DFT results

Nb-Rh compound NbRh (space group P4/mmm) | TM | volume of the conventional unit cell (Z = 1) 31.07 Å³
Mo2HfWS5Se3 (space group Pm) | PBE+D3(BJ) | conventional cell volume (Z = 1) 229.6 Å³
K2Si2O5 (space group Cc) | GGA-PBE | unit cell volume 1736 Å³ | number of atoms in the cell 108 | volume per atom 16.07 Å³
copper indium oxide CuInO2 (space group P4mm) | r²SCAN | unit-cell volume (4 atoms) 49.70 Å³